Formula & Symmetry & Theory & Result \\
\hline
Zr3Mn3Ir3Si2Ge & Imm2 & SevenNet-l3i5 (machine-learned potential) & volume of the unit cell 352.9 Å³; number of formula units Z 2 \\
Sn$_{2}$HfZrO$_{6}$ & No. 99 & SevenNet-0 (machine-learned potential) & volume of the unit cell (10 atoms) 147.7 Å³ \\
ScInN$_{2}$ & No. 12 & MACE-MPA-0 (machine-learned potential) & volume of the unit cell 292.5 Å³; number of atoms in the cell 24 \\
BaSi3In & Fmm2 & PET-OMat-S (machine-learned potential) & volume of the unit cell (20 atoms) 472.2 Å³ \\
Hg$_{5}$S$_{2}$Se$_{2}$Te & No. 44 & SevenNet-l3i5 (machine-learned potential) & volume of the unit cell 606.9 Å³; number of formula units Z 2 \\
β-ZrSi & Cmcm & PET-OMAD-S (machine-learned potential) & volume of the unit cell 138.3 Å³; number of atoms in the cell 8 \\
Al$_{2}$InB$_{3}$Sb$_{6}$ & No. 8 & PET-OMat-S (machine-learned potential) & volume of the unit cell 599.2 Å³; number of formula units Z 2 \\
Na2PaTaO6 & P2_1/c & HSEsol & volume of the unit cell 255.8 Å³; number of atoms in the cell 20 \\
SrLaGaO4 & I4mm & r²SCAN & volume of the unit cell (Z = 2) 186.9 Å³; volume per atom 13.35 Å³ \\
SiC$_{2}$ & No. 164 & GGA-PBEsol & volume of the unit cell 54.60 Å³; number of atoms in the cell 6 \\
TaNb$_{4}$P$_{5}$ & No. 166 & GGA-PBE & volume of the unit cell (hexagonal axes) 488.2 Å³; number of atoms in the cell 30 \\
Bi$_{4}$Sb$_{4}$S$_{6}$Te$_{5}$Se & No. 6 & PBE+D3(BJ) & volume of the unit cell 559.0 Å³; number of atoms in the cell 20 \\
FrTlY$_{2}$Te$_{4}$ & No. 10 & r2SCAN+rVV10 & volume of the unit cell 298.2 Å³; number of atoms in the cell 8; volume per atom 37.27 Å³ \\
spinel NiCr$_{2}$O$_{4}$ & No. 227 & revPBE & volume of the unit cell (Z = 8) 592.5 Å³ \\
NaGdS$_{2}$ & No. 166 & r²SCAN & volume of the unit cell (hexagonal axes, Z = 3) 278.2 Å³ \\
Pt$_{2}$Ni$_{3}$ & No. 12 & GGA-PBE & volume of the unit cell 129.7 Å³; number of atoms in the cell 10; volume per atom 12.97 Å³ \\